{"compound": "B2 TiNi", "method": "B3LYP", "unit cell volume (2 atoms) [Å³]": 28.26, "volume per atom [Å³]": 14.13}
{"compound": "ScCuSb", "space_group": "F-43m, cubic", "method": "r2SCAN", "unit cell volume [Å³]": 237.7, "number of formula units Z": 4}